[r²SCAN+rVV10 with HSE06 band edges] CaAg2SiSe4 [I222], Al on Si's site (remark: Its formation energy is below zero at every Fermi level, so either the crystal takes up this defect in bulk, or a competing phase that would limit it isn't listed): acceptor ionization energy (0/1−) = 0.02 eV, (0/1−) CTL below the CBM = 0.78 eV
[HSE06] AgAl3As2Te2 [#115], oxygen-for-arsenic substitution: (1+/1−) CTL above the VBM = 0.50 eV, (1+/1−) CTL below the CBM = 1.04 eV